{"compound": "LiTaO2", "space_group": "P63/mmc", "method": "r2SCAN", "phononic thermal conductivity κph parallel to the crystallographic a axis at 300 K from the BTE at the r2SCAN level [W m-1 K-1]": 36.02, "κL along b at 300 K (r2SCAN, phonon BTE) [W m-1 K-1]": 36.02, "κph ∥ c (300 K, BTE, r2SCAN) [W m-1 K-1]": 8.01, "phonon mean-free-path at a normalised accumulated thermal conductivity of 0.5 at 300 K (Peierls–Boltzmann equation, r²SCAN) [nm]": 40.9, "isotopically pure average lattice thermal conductivity at 300 K (r2SCAN, BTE) [W m-1 K-1]": 26.80, "4ph scattering rate Γ_4ph normalised by the total rate for heat-carrying modes at 300 K (BTE with r2SCAN force constants) [%]": 8.3}
{"compound": "AgBa4Hf2Nb4O24Rb3Zr2", "space_group": "Cmm2", "method": "r2SCAN", "phononic thermal conductivity κph parallel to the crystallographic a axis at 300 K from the BTE at the r2SCAN level [W m-1 K-1]": 2.93, "κL along b at 300 K (r2SCAN, phonon BTE) [W m-1 K-1]": 3.00, "κph ∥ c (300 K, BTE, r2SCAN) [W m-1 K-1]": 2.70, "phonon mean-free-path at a normalised accumulated thermal conductivity of 0.5 at 300 K (Peierls–Boltzmann equation, r²SCAN) [nm]": 5.3, "isotopically pure average lattice thermal conductivity at 300 K (r2SCAN, BTE) [W m-1 K-1]": 2.89, "4ph scattering rate Γ_4ph normalised by the total rate for heat-carrying modes at 300 K (BTE with r2SCAN force constants) [%]": 14.5}
{"compound": "In6WO12", "space_group": "R-3", "method": "r2SCAN", "phononic thermal conductivity κph parallel to the crystallographic a axis at 300 K from the BTE at the r2SCAN level [W m-1 K-1]": 3.23, "κL along b at 300 K (r2SCAN, phonon BTE) [W m-1 K-1]": 3.23, "κph ∥ c (300 K, BTE, r2SCAN) [W m-1 K-1]": 4.06, "phonon mean-free-path at a normalised accumulated thermal conductivity of 0.5 at 300 K (Peierls–Boltzmann equation, r²SCAN) [nm]": 37.0, "isotopically pure average lattice thermal conductivity at 300 K (r2SCAN, BTE) [W m-1 K-1]": 3.51, "4ph scattering rate Γ_4ph normalised by the total rate for heat-carrying modes at 300 K (BTE with r2SCAN force constants) [%]": 7.1}
{"compound": "olivine-type Mg2S4Sn", "method": "r2SCAN", "phononic thermal conductivity κph parallel to the crystallographic a axis at 300 K from the BTE at the r2SCAN level [W m-1 K-1]": 1.91, "κL along b at 300 K (r2SCAN, phonon BTE) [W m-1 K-1]": 2.85, "κph ∥ c (300 K, BTE, r2SCAN) [W m-1 K-1]": 3.47, "phonon mean-free-path at a normalised accumulated thermal conductivity of 0.5 at 300 K (Peierls–Boltzmann equation, r²SCAN) [nm]": 32.6, "isotopically pure average lattice thermal conductivity at 300 K (r2SCAN, BTE) [W m-1 K-1]": 2.79, "4ph scattering rate Γ_4ph normalised by the total rate for heat-carrying modes at 300 K (BTE with r2SCAN force constants) [%]": 6.2}
{"compound": "SiSeS", "space_group": "P21/c", "method": "r2SCAN+D4", "phononic thermal conductivity κph parallel to the crystallographic a axis at 300 K from the BTE at the r2SCAN level [W m-1 K-1]": 1.28, "κL along b at 300 K (r2SCAN, phonon BTE) [W m-1 K-1]": 3.54, "κph ∥ c (300 K, BTE, r2SCAN) [W m-1 K-1]": 6.79, "4ph scattering rate Γ_4ph normalised by the total rate for heat-carrying modes at 300 K (BTE with r2SCAN force constants) [%]": 11.0, "phonon mean-free-path at a normalised accumulated thermal conductivity of 0.5 at 300 K (Peierls–Boltzmann equation, r²SCAN) [nm]": 29.8, "isotopically pure average lattice thermal conductivity at 300 K (r2SCAN, BTE) [W m-1 K-1]": 3.95}
{"compound": "GeMnO4", "space_group": "Pmmm", "method": "r2SCAN", "remark": "without scattering by spins", "phononic thermal conductivity κph parallel to the crystallographic a axis at 300 K from the BTE at the r2SCAN level [W m-1 K-1]": 32.62, "κL along b at 300 K (r2SCAN, phonon BTE) [W m-1 K-1]": 33.09, "κph ∥ c (300 K, BTE, r2SCAN) [W m-1 K-1]": 60.67, "isotopically pure average lattice thermal conductivity at 300 K (r2SCAN, BTE) [W m-1 K-1]": 43.50, "LTC in the direction of easiest heat flow at 300 K from the phonon Boltzmann equation at the r2SCAN level [W m-1 K-1]": 60.67}
{"compound": "HfN6Re2W", "space_group": "C2221", "method": "r2SCAN", "phononic thermal conductivity κph parallel to the crystallographic a axis at 300 K from the BTE at the r2SCAN level [W m-1 K-1]": 48.24, "κL along b at 300 K (r2SCAN, phonon BTE) [W m-1 K-1]": 43.90, "κph ∥ c (300 K, BTE, r2SCAN) [W m-1 K-1]": 8.96, "phonon mean-free-path at a normalised accumulated thermal conductivity of 0.5 at 300 K (Peierls–Boltzmann equation, r²SCAN) [nm]": 72.7, "isotopically pure average lattice thermal conductivity at 300 K (r2SCAN, BTE) [W m-1 K-1]": 35.35, "4ph scattering rate Γ_4ph normalised by the total rate for heat-carrying modes at 300 K (BTE with r2SCAN force constants) [%]": 3.7}
{"compound": "distorted antiperovskite AsCa3N", "method": "r2SCAN+rVV10", "phononic thermal conductivity κph parallel to the crystallographic a axis at 300 K from the BTE at the r2SCAN level [W m-1 K-1]": 2.44, "κL along b at 300 K (r2SCAN, phonon BTE) [W m-1 K-1]": 2.23, "κph ∥ c (300 K, BTE, r2SCAN) [W m-1 K-1]": 2.33, "phonon mean-free-path at a normalised accumulated thermal conductivity of 0.5 at 300 K (Peierls–Boltzmann equation, r²SCAN) [nm]": 2.7, "isotopically pure average lattice thermal conductivity at 300 K (r2SCAN, BTE) [W m-1 K-1]": 2.37, "4ph scattering rate Γ_4ph normalised by the total rate for heat-carrying modes at 300 K (BTE with r2SCAN force constants) [%]": 13.8}
{"compound": "α-zinc orthophosphate", "method": "r2SCAN", "phononic thermal conductivity κph parallel to the crystallographic a axis at 300 K from the BTE at the r2SCAN level [W m-1 K-1]": 2.52, "κL along b at 300 K (r2SCAN, phonon BTE) [W m-1 K-1]": 2.49, "κph ∥ c (300 K, BTE, r2SCAN) [W m-1 K-1]": 1.81, "phonon mean-free-path at a normalised accumulated thermal conductivity of 0.5 at 300 K (Peierls–Boltzmann equation, r²SCAN) [nm]": 18.5, "isotopically pure average lattice thermal conductivity at 300 K (r2SCAN, BTE) [W m-1 K-1]": 2.23, "4ph scattering rate Γ_4ph normalised by the total rate for heat-carrying modes at 300 K (BTE with r2SCAN force constants) [%]": 25.9}
{"compound": "Al4C3OTi8", "space_group": "P-3m1", "method": "r2SCAN", "remark": "without scattering by electrons; metallic, and in good metals electrons carry most of the heat; the lattice part leaves out scattering by electrons, so may be too high", "phononic thermal conductivity κph parallel to the crystallographic a axis at 300 K from the BTE at the r2SCAN level [W m-1 K-1]": 27.34, "κL along b at 300 K (r2SCAN, phonon BTE) [W m-1 K-1]": 27.34, "κph ∥ c (300 K, BTE, r2SCAN) [W m-1 K-1]": 9.78, "isotopically pure average lattice thermal conductivity at 300 K (r2SCAN, BTE) [W m-1 K-1]": 23.23, "LTC in the direction of easiest heat flow at 300 K from the phonon Boltzmann equation at the r2SCAN level [W m-1 K-1]": 27.34}
{"compound": "As3Mg2PSn2", "space_group": "C2", "method": "r2SCAN+rVV10", "phononic thermal conductivity κph parallel to the crystallographic a axis at 300 K from the BTE at the r2SCAN level [W m-1 K-1]": 12.70, "κL along b at 300 K (r2SCAN, phonon BTE) [W m-1 K-1]": 11.45, "κph ∥ c (300 K, BTE, r2SCAN) [W m-1 K-1]": 11.24, "phonon mean-free-path at a normalised accumulated thermal conductivity of 0.5 at 300 K (Peierls–Boltzmann equation, r²SCAN) [nm]": 197.5, "isotopically pure average lattice thermal conductivity at 300 K (r2SCAN, BTE) [W m-1 K-1]": 12.24, "4ph scattering rate Γ_4ph normalised by the total rate for heat-carrying modes at 300 K (BTE with r2SCAN force constants) [%]": 9.5}
{"compound": "ClI3Nb", "space_group": "C2/m", "method": "r2SCAN+rVV10", "phononic thermal conductivity κph parallel to the crystallographic a axis at 300 K from the BTE at the r2SCAN level [W m-1 K-1]": 0.50, "κL along b at 300 K (r2SCAN, phonon BTE) [W m-1 K-1]": 3.25, "κph ∥ c (300 K, BTE, r2SCAN) [W m-1 K-1]": 0.63, "phonon mean-free-path at a normalised accumulated thermal conductivity of 0.5 at 300 K (Peierls–Boltzmann equation, r²SCAN) [nm]": 13.0, "isotopically pure average lattice thermal conductivity at 300 K (r2SCAN, BTE) [W m-1 K-1]": 1.44, "4ph scattering rate Γ_4ph normalised by the total rate for heat-carrying modes at 300 K (BTE with r2SCAN force constants) [%]": 13.3}
{"compound": "lithium strontium orthosilicate (Li2SrSiO4)", "space_group": "P3121", "method": "r2SCAN", "phononic thermal conductivity κph parallel to the crystallographic a axis at 300 K from the BTE at the r2SCAN level [W m-1 K-1]": 3.90, "κL along b at 300 K (r2SCAN, phonon BTE) [W m-1 K-1]": 3.90, "κph ∥ c (300 K, BTE, r2SCAN) [W m-1 K-1]": 3.85, "phonon mean-free-path at a normalised accumulated thermal conductivity of 0.5 at 300 K (Peierls–Boltzmann equation, r²SCAN) [nm]": 28.7, "isotopically pure average lattice thermal conductivity at 300 K (r2SCAN, BTE) [W m-1 K-1]": 3.91, "4ph scattering rate Γ_4ph normalised by the total rate for heat-carrying modes at 300 K (BTE with r2SCAN force constants) [%]": 4.1}
{"compound": "wurtzite zinc telluride", "method": "r2SCAN", "phononic thermal conductivity κph parallel to the crystallographic a axis at 300 K from the BTE at the r2SCAN level [W m-1 K-1]": 15.67, "κL along b at 300 K (r2SCAN, phonon BTE) [W m-1 K-1]": 15.67, "κph ∥ c (300 K, BTE, r2SCAN) [W m-1 K-1]": 16.20, "phonon mean-free-path at a normalised accumulated thermal conductivity of 0.5 at 300 K (Peierls–Boltzmann equation, r²SCAN) [nm]": 286.2, "isotopically pure average lattice thermal conductivity at 300 K (r2SCAN, BTE) [W m-1 K-1]": 16.42, "4ph scattering rate Γ_4ph normalised by the total rate for heat-carrying modes at 300 K (BTE with r2SCAN force constants) [%]": 19.0, "lab value": "ZnTe (F-43m): thermal conductivity 0.18 W/(cm K) (300 K, lattice part); ZnTe (cubic, F-43m): thermal conductivity 0.18 W/(cm K) (300 K)"}
{"compound": "ferroelectric LiTaO3", "space_group": "R3c", "method": "r2SCAN", "phononic thermal conductivity κph parallel to the crystallographic a axis at 300 K from the BTE at the r2SCAN level [W m-1 K-1]": 5.92, "κL along b at 300 K (r2SCAN, phonon BTE) [W m-1 K-1]": 5.92, "κph ∥ c (300 K, BTE, r2SCAN) [W m-1 K-1]": 8.28, "phonon mean-free-path at a normalised accumulated thermal conductivity of 0.5 at 300 K (Peierls–Boltzmann equation, r²SCAN) [nm]": 20.2, "isotopically pure average lattice thermal conductivity at 300 K (r2SCAN, BTE) [W m-1 K-1]": 6.72, "4ph scattering rate Γ_4ph normalised by the total rate for heat-carrying modes at 300 K (BTE with r2SCAN force constants) [%]": 7.1, "lab value": "thermal conductivity 4.4 W/(m K) (trigonal), thermal conductivity 4.2 W/(m K) (single crystal)"}
{"compound": "stannite copper zinc germanium sulfide", "space_group": "I-42m", "method": "r2SCAN", "phononic thermal conductivity κph parallel to the crystallographic a axis at 300 K from the BTE at the r2SCAN level [W m-1 K-1]": 9.66, "κL along b at 300 K (r2SCAN, phonon BTE) [W m-1 K-1]": 9.66, "κph ∥ c (300 K, BTE, r2SCAN) [W m-1 K-1]": 8.29, "phonon mean-free-path at a normalised accumulated thermal conductivity of 0.5 at 300 K (Peierls–Boltzmann equation, r²SCAN) [nm]": 162.9, "isotopically pure average lattice thermal conductivity at 300 K (r2SCAN, BTE) [W m-1 K-1]": 9.31, "4ph scattering rate Γ_4ph normalised by the total rate for heat-carrying modes at 300 K (BTE with r2SCAN force constants) [%]": 15.0}